First-principles data

compound  space group  functional  remark  result
SrTlI3  R-3  r²SCAN+rVV10  -  conventional cell volume (hexagonal axes) 1403 Å³; number of formula units Z 6
Co6Ir  R-3m  DFT (r2SCAN)  -  conventional cell volume (hexagonal axes, 84 atoms) 972.7 Å³
CrAu2  Pnma  DFT (r2SCAN)  not the ground state  conventional cell volume 204.5 Å³; number of atoms in the cell 12
HgPd6Fe  P4/mmm  DFT (r2SCAN)  -  conventional cell volume 122.8 Å³; number of atoms in the cell 8; volume per atom 15.35 Å³